Simulation summary

## hexagonal ThCu2 [P6/mmm, hexagonal]
r²SCAN results
unscreened plasma energy of free electrons: 4.80 eV
least unscreened plasma energy over polarisations: 4.02 eV
lowest plasmon: 13.72 eV
plasmonic quality −ε1/ε2 at 633 nm: 1.0
sunlight absorbed by an opaque piece: 33 %
daylight through a 10 nm film: 31 %

## tetragonal LiIrSn4 [I4/mcm, tetragonal]
r²SCAN results
unscreened plasma energy of free electrons: 2.86 eV
least unscreened plasma energy over polarisations: 1.95 eV
lowest plasmon: 14.89 eV
sunlight absorbed by an opaque piece: 41 %
daylight through a 10 nm film: 16 %
width of hyperbolic range: 0.00 eV